{"compound": "B2NiO6Ru", "space_group": "R-3", "system": "temperature: 300", "method": "Boltzmann equation in r2SCAN+U", "mean fractional linewidth ⟨Γ/ω⟩ at T = 300 K from the r2SCAN+U phonon Boltzmann equation [%]": 0.94, "relative contribution of phonon coherences to the lattice thermal conductivity at 300 K (BTE, r2SCAN+U) [%]": 1.63}